Boltzmann equation in the hybrid HSE06 predicts that triclinic MnTaO4 (P-1, No. 2) (temperature: 300) has an average phonon linewidth as a percentage of frequency at room temperature from a BTE calculation at the HSE06 level of 1.67 % and an off-diagonal share of the lattice thermal conductivity at room temperature in an HSE06 BTE calculation of 4.71 %.